{"formula": "monoclinic hafnium oxide", "sg": "P2₁/c, No. 14", "case": "substitutional Ti impurity at the Hf site complexed with a vacancy on the Hf sublattice", "xc": "DFT-HSE06", "remark": "the host may rearrange around Ti_Hf–v_Hf(-2); Ti_Hf–v_Hf can rearrange into a lower defect", "metastable (-2/-3) thermodynamic transition level above the valence band edge [eV]": 2.31, "metastable (-2/-3) thermodynamic transition level below the conduction band edge [eV]": 3.37}
{"formula": "zinc-blende CdTe", "sg": "F-43m", "case": "As on Te's site next to P on Te's site", "xc": "DFT-HSE06", "metastable (0/-1) thermodynamic transition level above the valence band edge [eV]": 0.50, "metastable (0/-1) thermodynamic transition level below the conduction band edge [eV]": 1.01, "metastable (-1/-2) thermodynamic transition level above the valence band edge [eV]": 0.53, "metastable (-1/-2) thermodynamic transition level below the conduction band edge [eV]": 0.98}
{"formula": "baddeleyite (zirconia)", "case": "substitutional N impurity at the O site complexed with a substitutional Ta impurity at the Zr site", "xc": "DFT-HSE06", "remark": "N_O–Ta_Zr(+8) may not be converged", "metastable (+8/+7) thermodynamic transition level above the valence band edge [eV]": 0.34, "metastable (+8/+7) thermodynamic transition level below the conduction band edge [eV]": 4.86}
{"formula": "3C-silicon carbide", "sg": "F-43m, No. 216", "case": "interstitial H", "xc": "DFT-r2SCAN", "metastable (0/-1) thermodynamic transition level above the valence band edge [eV]": 0.77}